We ran DFT (r2SCAN) on Ge₂PtRhSr [I4̄m2] and found that its average volume per atom is 19.3 Å3/atom.
When HfOs4Zn2Ge [P4/mmm] is calculated with MACE-MPA-0 (machine-learned potential), the average volume per atom is 14.8 Å3/atom.